First-principles data

Within r2SCAN, TaNi9Ge2 [P4/mmm] is found to have a reflectivity (450 nm) of 53 %, a reflectivity (550 nm) of 59 %, a reflectivity (633 nm) of 63 % and a reflectivity (650 nm) of 65 %.
Ba₆IrAg₃ [#14] was studied in r2SCAN, where its heat of formation equals -0.2 eV per atom.
Pt vacancy in CdPtGeO5 [C2/c] (in equilibrium with the phases into which the crystal would decompose) was studied in r²SCAN with HSE06 band edges (remark: further charges may be stable), where its E_form (E_F at midgap) equals 2.64 eV.
Pd₂PtCu [#123] was studied in SevenNet-0 (machine-learned potential), where its softest optical mode frequency at q = 0 (negative if unstable) equals 76.37 cm-1.
Ba₃Ga₅ [#194] was studied in r2SCAN, where its resistivity–mean free path product along the worst axis equals 43.0 ×10⁻¹⁶ Ω m².
LaZnSn₂ [#129] was studied in r2SCAN, where its L* value equals 77, its a* equals 0.00, its CIELAB b* equals 1 and its CIE 1976 a,b chroma equals 1.
Within r²SCAN+rVV10, Cs₄IrH₆ [#167] is found to have a number of 5p electrons per cesium atom in filled states of 6.0, a DOS-weighted average of E − E_F over occupied Cs 5p states of -10.82 eV, a number of 5d electrons per iridium atom in filled states of 8.2, a DOS-weighted average of E − E_F over occupied Ir 5d states of -3.12 eV, a number of 1s electrons per hydrogen atom in filled states of 1.4 and a DOS-weighted average of E − E_F over occupied H 1s states of -4.37 eV.
La₂PdPtP₂ [#187] was studied in r2SCAN, where its density of states at the Fermi level with spin-orbit coupling equals 0.24 per eV per atom.